{"compound": "MoTbO4F", "space_group": "P2_1/c", "method": "r2SCAN", "electron effective mass m* [mₑ]": 3.70}
{"compound": "TaPt3Zn2", "space_group": "P4/mmm", "method": "r2SCAN", "(V_xx − V_yy)/V_zz at the Ta site": 0.00, "Zn-site V_zz [×10²¹ V/m²]": -1.12, "(V_xx − V_yy)/V_zz at the Zn site": 0.00}
{"compound": "CoSeO3·H2O", "space_group": "P2_1/c", "method": "HSE06", "computed direct band gap [eV]": 4.71}
{"compound": "Zr5S8", "space_group": "R-3m", "method": "r2SCAN", "reflectance dip wavelength [nm]": 610, "reflectance R(λ_dip) [%]": 13}
{"compound": "Ni2Si(100) [Pnma]/SiO2(110) [I-42d]", "method": "r2SCAN+rVV10", "closest atomic contact across the interface [Å]": 1.68}
{"compound": "Rh4CaGe6", "space_group": "I-42m", "method": "r2SCAN", "mean imaginary part of the interband dielectric function from 800 to 2500 nm": 16}
{"compound": "Hf2MnIr", "space_group": "P4/mmm", "method": "r2SCAN", "D(E_F) with spin-orbit interaction [per eV per atom]": 0.28, "atomization energy per atom with SOC [eV atom⁻¹]": 6.01}
{"compound": "Ni2ThP2", "space_group": "P4/nmm", "method": "r2SCAN", "perceptual lightness L*": 76, "colour parameter a*": 0.00, "CIE b*": 6, "CIELAB chroma": 6}
{"compound": "FeNaF3", "space_group": "Cmcm", "method": "r2SCAN+U", "rms vibrational amplitude of sodium along a single axis at T = 298 K [Å]": 0.129, "rms vibrational amplitude of iron along a single axis at T = 298 K [Å]": 0.091, "rms vibrational amplitude of fluorine along a single axis at T = 298 K [Å]": 0.112}
{"compound": "Al3Ga4Mo2", "space_group": "C2/m", "method": "r2SCAN", "B_0 [GPa]": 142}
{"compound": "UNa2GeTe4", "space_group": "P2/m", "method": "r2SCAN+rVV10", "Ge-site V_zz [×10²¹ V/m²]": 2.20, "(V_xx − V_yy)/V_zz at the Ge site": 0.51, "magnitude of C_Q(Ge) [MHz]": 10.4, "highest NQR transition frequency for Ge [MHz]": 1.70}
{"compound": "rhombohedral MnCoLa2O6", "method": "r2SCAN+U", "rms vibrational amplitude of lanthanum along a single axis at T = 298 K [Å]": 0.074, "rms vibrational amplitude of cobalt along a single axis at T = 298 K [Å]": 0.062, "rms vibrational amplitude of manganese along a single axis at T = 298 K [Å]": 0.055, "rms vibrational amplitude of oxygen along a single axis at T = 298 K [Å]": 0.093}